Formula	Symmetry	Theory	Result
Fe3CoPtNi	P3m1	PET-OMat-S (machine-learned potential)	volume of the unit cell (Z = 1) 73.39 Å³
Au1 In1 Ni2	No. 22	r2SCAN meta-GGA	volume of the unit cell 231.2 Å³; number of formula units Z 4
Ga6AlInAs7Sb	Cm	HSE06 hybrid DFT	volume of the unit cell 776.0 Å³; number of formula units Z 2; volume per atom 24.25 Å³
Cd4 Se1 Te3	No. 160	PET-OMat-S (machine-learned potential)	volume of the unit cell (hexagonal axes, 24 atoms) 832.6 Å³
Au1 Ti4 Zn3	No. 51	r2SCAN meta-GGA	volume of the unit cell 252.6 Å³; number of atoms in the cell 16; volume per atom 15.79 Å³
Al1 Ga4 In3 P6 Sb2	No. 6	DFT (PBEsol)	volume of the unit cell 386.1 Å³; number of formula units Z 1
Cu1 Si1 Yb1	No. 194	r2SCAN meta-GGA	volume of the unit cell 112.1 Å³; number of formula units Z 2
Se2 Ti1 Tl1	No. 194	DFT (PBEsol)	volume of the unit cell (8 atoms) 180.6 Å³
Al1 Ba3 F9	No. 62	r2SCAN meta-GGA	volume of the unit cell 828.4 Å³; number of atoms in the cell 52
Ba2MgF6	I4/mmm	r2SCAN meta-GGA	volume of the unit cell 266.6 Å³; number of atoms in the cell 18
Mo2 Rh1	No. 11	r2SCAN meta-GGA	volume of the unit cell (Z = 2) 89.76 Å³
Ge2 La1 Pt1	No. 63	HSE06 hybrid DFT	volume of the unit cell (16 atoms) 335.8 Å³; volume per atom 20.99 Å³
zinc-blende AlAs	F-43m	DFT (PBE)	volume of the unit cell (Z = 4) 188.4 Å³; volume per atom 23.55 Å³
F3 Ga1 Nb1	No. 221	HSE06 hybrid DFT	volume of the unit cell (Z = 1) 76.33 Å³
cubic perovskite LaAlO3	-	DFT (PBE)	volume of the unit cell 55.40 Å³; number of atoms in the cell 5
Be3HgS3Se	P3m1	r²SCAN+SOC	volume of the unit cell 140.5 Å³; number of atoms in the cell 8